formula  symmetry  system  functional  remark  surface ionization energy [eV]
monoclinic Sn2Zn2SbAs3  C2  (100) surface plane, terminated by half a plane of SbAs, with ZnSn beneath, from the bulk band edges  r2SCAN+rVV10  -  4.8
Ho2O2S  P-3m1  (10-10) surface, ending in half a plane of S over HoO, from the bulk band edges  DFT-r2SCAN  4f levels left out  6.3
KHoO2  R-3m  (10-14) surface  DFT-r2SCAN  4f levels left out  4.0
monoclinic Al2CuSe3I  Cm  (010) surface plane, t_film = 3.9 Å  rev-vdW-DF2  -  5.4
trigonal InSiS3  P-31m  (0001) surface plane, terminated by 3 S, with Si beneath, from the bulk band edges  DFT-HSE06  -  6.7
orthorhombic Be2Ge5N8  Pmn2_1  (010) surface plane  DFT-r2SCAN  -  5.8
monoclinic SnHfO3  P2_1/c  (100) surface plane  DFT-r2SCAN  -  5.3
orthorhombic MgCuCsTe3  Cmcm  (100) surface plane  r2SCAN+rVV10  -  3.8
trigonal Mo3Se4S2  P3m1  (0001) surface plane, Se-terminated, with Mo, Se, Se, Mo, Se and S beneath, from the bulk band edges  r2SCAN+rVV10  -  5.3
monoclinic Bi4CaO9  P2/c  (111) surface plane  DFT-r2SCAN  -  6.6
monoclinic Zr3PbO7  P2_1/m  (001) surface plane, O-terminated, with O and Zr beneath, from the bulk band edges  DFT-r2SCAN  -  5.6
rhombohedral KNCO  R3m  (11-20) surface plane, t_film = 10.4 Å  BLYP  -  5.2
BaCuTe2O7  Ama2  (010) surface, ending in half a plane of O over O, from the bulk band edges  DFT-r2SCAN  -  7.6
AcAgS2  R-3m  (01-12) surface  r2SCAN+rVV10  -  5.6
CuTi2O5  C2/c  (100) surface, ending in O over Ti, from the bulk band edges  DFT-HSE06  -  7.4
SnGeO4  Pmmm  (100) surface, 7.6 Å film  SCAN  -  6.8